Calculated properties

Crystal & Space group & Case & Method & Calculated SOC-corrected band gap [eV] \\
\hline
CuAlTeS & I-42d & random alloy & HSE06 hybrid DFT & 2.04 \\
AuGaTe4 & C2/m & - & HSE06 hybrid DFT & 0.00 \\